Computed values

Task: estimate the HSE result for Cs2LiAlAsP (#12).
Answer: calculated lowest direct bandgap 2.34 eV and calculated E_g (with SOC) 2.18 eV

Q: What does r²SCAN give for α-lithium aluminum oxide?
A: The K_0 is 161 GPa.

Task: estimate the r²SCAN result for Li3SrN3 (#1).
Answer: average volume per atom 13.1 Å3/atom

Task: estimate the r2SCAN+rVV10 with HSE06 band edges result for the interface between titanium(0001) and Sn-ended orthorhombic perovskite-structured strontium stannate (010) (remark: the interface didn't stay intact).
Answer: n-type barrier height -0.11 eV

Q: What does r2SCAN+U give for Cu2NiTi3(PO4)6 (#1)?
A: The convex hull distance ΔE_hull is 43 meV per atom and the calculated density is 3.46 g/cm³.

Task: estimate the strained cells' levels (r2SCAN, without spin-orbit coupling) result for Mg3SeS2 (#164) (temperature: 900, bands: hse06, carriers: holes, doping: 19).
Answer: DP constant for holes 3.9 eV

Q: What does r²SCAN give for 121Sb Mössbauer spectroscopy of La2MnNi3Sb4 (#115)?
A: The mean IS (vs. InSb) is 1.35 mm/s.

Q: What does r²SCAN give for ScGaF6 (#225)?
A: The Bader partial charge averaged over Sc sites is 2.30 e, the Bader partial charge averaged over Ga sites is 2.26 e and the Bader partial charge averaged over F sites is -0.76 e.